Hf3Si5 [P-62m] by r2SCAN => unit-cell volume 129.3 Å³, number of atoms in the cell 8
Ta3C [C2/m, #12] by r2SCAN => unit cell volume (8 atoms) 120.3 Å³